Calculated properties

Ni3Sb5Te in P2/m by r²SCAN -> nearest neighbours (Ni–Sb) 2.54 Å, nearest neighbours (Ni–Te) 2.54 Å